When AuZnZr [P-62m] is calculated with r2SCAN, the Zr 4d orbital occupancy per atom is 3.3, the Zr 4d-band center vs. EF (occupied states) is -2.32 eV, the Au 5d orbital occupancy per atom is 9.5, the Au 5d-band center vs. EF (occupied states) is -5.56 eV, the Zn 3d orbital occupancy per atom is 10 and the Zn 3d-band center vs. EF (occupied states) is -7.40 eV.
When CIn2Rh6 [Fm-3m] is calculated with r2SCAN, the Rh 4d orbital occupancy per atom is 8.1, the Rh 4d-band center vs. EF (occupied states) is -2.55 eV, the In 5s orbital occupancy per atom is 1.1, the In 5s-band center vs. EF (occupied states) is -6.50 eV, the In 5p orbital occupancy per atom is 2.0 and the In 5p-band center vs. EF (occupied states) is -3.67 eV.
When NbNi2Ru [P4/mmm] is calculated with r2SCAN, the Nb 4d orbital occupancy per atom is 4.2, the Nb 4d-band center vs. EF (occupied states) is -3.33 eV, the Ni 3d orbital occupancy per atom is 8.8, the Ni 3d-band center vs. EF (occupied states) is -2.18 eV, the Ru 4d orbital occupancy per atom is 7.4 and the Ru 4d-band center vs. EF (occupied states) is -2.83 eV.
When AuBi2Pd3Sb6 [R-3] is calculated with r2SCAN, the Pd 4d orbital occupancy per atom is 9.2, the Pd 4d-band center vs. EF (occupied states) is -3.81 eV, the Au 5d orbital occupancy per atom is 9.5, the Au 5d-band center vs. EF (occupied states) is -5.39 eV, the Bi 6s orbital occupancy per atom is 1.8 and the Bi 6s-band center vs. EF (occupied states) is -11.02 eV.
We ran r2SCAN on ScMgAgIn [F-43m] and found that its In 5p orbital occupancy per atom is 3.2 and its In 5p-band center vs. EF (occupied states) is -2.56 eV.
When Bi2Te [P-3m1] is calculated with r2SCAN+rVV10, the Te 5p orbital occupancy per atom is 4.3 and the Te 5p-band center vs. EF (occupied states) is -3.16 eV.
We ran r2SCAN on Fe3Sc2Si5 [P4/mnc] and found that its Sc 3d orbital occupancy per atom is 2.1, its Sc 3d-band center vs. EF (occupied states) is -2.58 eV, its Fe 3d orbital occupancy per atom is 7.1, its Fe 3d-band center vs. EF (occupied states) is -1.93 eV, its Si 3p orbital occupancy per atom is 2.9 and its Si 3p-band center vs. EF (occupied states) is -4.25 eV.
When Ca5Se8Y3 [R-3m] is calculated with r2SCAN+rVV10, the Y 4d orbital occupancy per atom is 2.1, the Se 4p orbital occupancy per atom is 5.1 and the Se 4p-band center vs. EF (occupied states) is -4.74 eV.